ScAl5N6 [P-4m2], -0.8% biaxial strain in the (110) plane by GW (G0W0@r²SCAN) (remark: doubtful: the step to a band edge, which was taken from another method's bands, may not hold here) → theoretical energy band gap 4.1 eV
Al1 Ca1 K1 Te3 [Cmcm, #63] by r²SCAN+rVV10 → energy offset between the first and second valence bands 0.00 eV
scheelite-type LuVO4 [I41/a], interstitial H by r²SCAN with HSE06 band edges → 0–0 transition energy for hole capture starting from charge state 0 2.94 eV, Franck-Condon shift d_FC for capture of a hole by a center of charge 0 0.88 eV, average phonon energy ⟨ħω⟩ for hole trapping at a defect of charge 0 77 meV, S (Huang–Rhys, lower bound) for h⁺ capture at q = 0 11.4, ΔE_b (classical, nonradiative hole capture, q = 0) 1.20 eV, luminescence band maximum for radiative capture of a hole by the defect with charge 0 2.06 eV
C12H11ClO4S [P-1, #2] by r²SCAN+rVV10 → theoretical energy band gap 3.4 eV
Cl2 Mg1 P2 Si2 [R3m, #160] by r²SCAN+rVV10 → lattice thermal conductivity along the most conductive direction at 300 K (dispersion-corrected r2SCAN) 45.9 W m-1 K-1
Cu2 Hg1 S2 Se2 Sn1 [Fmm2, #42], holes in the valence band by HSE06 with spin–orbit coupling → largest ratio of power factor to scattering time at 300 K 12 ×10¹⁰ W/(m K² s), largest ratio of power factor to scattering time at 600 K 37 ×10¹⁰ W/(m K² s), largest ratio of power factor to scattering time at 900 K 64 ×10¹⁰ W/(m K² s)
MoTeS/PdS2 vdW heterojunction by r²SCAN+rVV10 with HSE06 band edges (remark: this method failed a lab check: barrier for holes) → VBM of PdS2 relative to MoTeS -0.0334 eV
θ-Al2O3 [C2/m], Mg on Al's site by DFT-HSE06 → μ_spin(q = +1) 2 Bohr magnetons, μ_spin(q = 0) 1 Bohr magnetons, μ_spin(q = -1) 0 Bohr magnetons
ZnSc2O4 [Fd-3m], holes by HSE06 with spin–orbit coupling → largest ratio of power factor to scattering time at 300 K 23 ×10¹⁰ W/(m K² s), largest ratio of power factor to scattering time at 600 K 52 ×10¹⁰ W/(m K² s), largest ratio of power factor to scattering time at 900 K 69 ×10¹⁰ W/(m K² s)
Fe4NiPt5 [P4/mmm] by r²SCAN with spin–orbit coupling → orbital moment μ_L of Ni for spins parallel to the c axis 0.073 Bohr magnetons
Cd3 Hg1 Te4 [P-43m, #215] by r²SCAN+rVV10 → K_0 43 GPa
Ag1 Cu1 Sn1 Te4 Zn1 [I-4, #82], Sr at the Ag position by r²SCAN+rVV10 with HSE06 band edges → E(+1/0) - E_VBM 0.43 eV, donor ionization energy (+1/0) 0.01 eV